DFT results

When ZrICl (space group Cm, no. 8) is calculated with HSE06+D3(BJ), the average volume per atom is 27 Å³ per atom.

We ran PET-MAD-S 1.6+D3(BJ) (machine-learned potential) on In2AlP3 (space group P63mc, no. 186) and found that its average volume per atom is 24 Å³ per atom.

We ran DFT-HSE06 on substitutional P on the C site (PC) in SiC (space group P3m1, no. 156) (Wyck. 1a, frac. coords. 0 0 0.55) and found that its ε(1+/0) − Ev is 2.58 eV and its Ec − ε(1+/0) is 0.05 eV. Experiment gives SiC (4H, P63mc) a defect level below the conduction band of 93 meV, or 0.093 eV (for P, donor). Experiment gives SiC (6H, P63mc) a defect level below the conduction band of 80 meV (for P, donor, hexagonal site).

When Cr2Ti3V(PO4)6 (space group P1, no. 1) is calculated with r²SCAN+U, the magnetization M is 0.1 μB per atom.

When La2CrAl3 (space group R-3m, no. 166) is calculated with DFT-r2SCAN, the highest spin moment in any atom-centred sphere is 3.70 μ_B.

We ran GW (G₀W₀@r²SCAN) on MgHg2CdTe4 (space group I-42m, no. 121) and found that its theoretical electronic band gap is 1.3 eV.

We ran DFT-r2SCAN on ZnGa6Al (space group Amm2, no. 38) and found that its abs. cross section per particle volume (small sphere in water, 400–700 nm) is 4.0 μm²/μm³ and its abs. cross section per particle volume (small sphere in water, 700–1350 nm) is 1.8 μm²/μm³.

When double perovskite Sr2NiIrO6 (space group P21/c, no. 14) is calculated with r²SCAN+U shifted to the HSE06 gap, the RI at 589 nm (almost normal to the bc plane) is 3.08, the RI at 589 nm (7° from the c axis) is 3.19 and the index of refraction for b-polarized light (589 nm) is 3.34.

When CrCo2Ge Heusler alloy is calculated with PET-OMat-S (machine-learned potential), the average volume per atom is 12 Å³ per atom.

We ran r²SCAN with HSE06 band edges on the O self-interstitial (O_i) in ferroelectric LiNbO3 (space group R3c, no. 161) (remark: further charges may be stable) and found that its ε(2+/1+) − Ev is 1.51 eV, its Ec − ε(2+/1+) is 3.52 eV, its ε(1+/0) − Ev is 1.75 eV, its Ec − ε(1+/0) is 3.28 eV, its ε(0/2−) − Ev is 2.78 eV and its Ec − ε(0/2−) is 2.25 eV.

We ran DFT-PBEsol on MnCu3Zn4 (space group P4/mmm) (-1.5% biaxial strain in the (100) plane) and found that its D(E) averaged from about 0.2 eV below to about 0.2 eV above EF is 0.347 states/eV per atom, its spin polarization near the Fermi level is -21.30 %, its largest on-site spin moment is 2.653 μ_B, its E_strained − E_unstrained is 3.458 meV/atom and its average in-plane stress (tensile positive) is -3.059 GPa.

When Cu2Sb-type MnAlGe (space group P4/nmm) (-1% uniaxial strain along [001]) is calculated with DFT-PBEsol, the lowest ω_opt(Γ) (< 0 if imaginary) is 124.6 1/cm.